DFT results

AgGaTe₂(101) [I4̄2d] covered by RuSi(100) [P2₁3] | r2SCAN+rVV10 with HSE06 band edges | band offset VBM(RuSi) − VBM(AgGaTe₂) 0.328 eV | band offset CBM(RuSi) − CBM(AgGaTe₂) -0.0342 eV
CdTe(111)B [F4̄3m] covered by MgO₂H₂(0001) [P3̄m1], coincidence cell 2 | r2SCAN+rVV10 with HSE06 band edges | band offset VBM(MgO₂H₂) − VBM(CdTe) -2.97 eV | band offset CBM(MgO₂H₂) − CBM(CdTe) 2.28 eV
Cmcm Sr3Sn2O7(100) on I-42m Cu2ZnGeSe4(001) | r2SCAN+rVV10 with HSE06 band edges | band offset VBM(Sr₃Sn₂O₇) − VBM(Cu₂ZnGeSe₄) -1.97 eV | band offset CBM(Sr₃Sn₂O₇) − CBM(Cu₂ZnGeSe₄) 1.37 eV
P63/mmc MoS2(0001) on P-3m1 MgO2H2(0001) | r2SCAN+rVV10 with HSE06 band edges | band offset VBM(MoS₂) − VBM(MgO₂H₂) 0.281 eV | band offset CBM(MoS₂) − CBM(MgO₂H₂) -4.82 eV
Bi₂Te₂Se(0001) [R3̄m] covered by CsS(101) [Immm] | r2SCAN+rVV10 with HSE06 band edges | band offset VBM(CsS) − VBM(Bi₂Te₂Se) 0.651 eV | band offset CBM(CsS) − CBM(Bi₂Te₂Se) 3.06 eV
Al₂O₃(011̄2) [R3̄c] covered by MgTi₂O₅(001) [Cmcm], coincidence cell 2 | r2SCAN+rVV10 with HSE06 band edges | band offset VBM(MgTi₂O₅) − VBM(Al₂O₃) 0.361 eV | band offset CBM(MgTi₂O₅) − CBM(Al₂O₃) -3.39 eV
MgO(100) [Fm3̄m] covered by CaCrO₄(101) [I4₁/amd] | r2SCAN+rVV10 with HSE06 band edges | band offset VBM(CaCrO₄) − VBM(MgO) -1.48 eV | band offset CBM(CaCrO₄) − CBM(MgO) -4.61 eV
Fm-3m NaCl(100) on P21/c Ca3WO6(001) | r2SCAN+rVV10 with HSE06 band edges | band offset VBM(NaCl) − VBM(Ca₃WO₆) -0.90 eV | band offset CBM(NaCl) − CBM(Ca₃WO₆) 1.17 eV
Ga₂O₃(100) [C2/m] covered by Sr₃As₄(110) [Fdd2], coincidence cell 2 | r2SCAN+rVV10 with HSE06 band edges | band offset VBM(Sr₃As₄) − VBM(Ga₂O₃) 3.25 eV | band offset CBM(Sr₃As₄) − CBM(Ga₂O₃) 0.212 eV
Pm-3m K3OI(100) on Fm-3m HfO2(110) | r2SCAN+rVV10 with HSE06 band edges | band offset VBM(K₃OI) − VBM(HfO₂) 0.179 eV | band offset CBM(K₃OI) − CBM(HfO₂) -2.90 eV
Fm-3m BaF2(110) on F-43m InAs(110) | r2SCAN+rVV10 with HSE06 band edges | band offset VBM(BaF₂) − VBM(InAs) -5.23 eV | band offset CBM(BaF₂) − CBM(InAs) 3.31 eV
AcBr₃(101̄0) [P6₃/m] covered by BaBr₂(001) [Pnma] | r2SCAN+rVV10 with HSE06 band edges | band offset VBM(BaBr₂) − VBM(AcBr₃) 0.593 eV | band offset CBM(BaBr₂) − CBM(AcBr₃) 0.856 eV
R-3m RbNdO2(10-14) on P-4m2 InGaP2(100) [zincblende (110)], fit 2 | r2SCAN+rVV10 with HSE06 band edges (remark: 4f levels left out) | band offset VBM(RbNdO₂) − VBM(InGaP₂) -2.24 eV | band offset CBM(RbNdO₂) − CBM(InGaP₂) 0.772 eV
CdS(110) [F4̄3m] covered by CdSnP₂(110) [I4̄2d] | r2SCAN+rVV10 with dielectric-dependent hybrid r2SCAN band edges (remark: not checked against measurements) | band offset VBM(CdSnP₂) − VBM(CdS) 1.29 eV | band offset CBM(CdSnP₂) − CBM(CdS) -0.02 eV
GaN(110) [F4̄3m] covered by CaO(100) [Fm3̄m] | r2SCAN+rVV10 with HSE06 band edges | band offset VBM(CaO) − VBM(GaN) -0.647 eV | band offset CBM(CaO) − CBM(GaN) 1.66 eV; vs observed: the interface of GaN with CaO: valence band offset = 1 eV (GaN's edge is the higher, film, XPS), conduction band offset = 2.5 eV (CaO's edge is the higher, film, XPS)
Nb₂O₅(100) [C2/c] covered by InGaN₂(010) [Pmc2₁] [wurtzite (10-10)] | r2SCAN+rVV10 with HSE06 band edges | band offset VBM(InGaN₂) − VBM(Nb₂O₅) 1.75 eV | band offset CBM(InGaN₂) − CBM(Nb₂O₅) -0.76 eV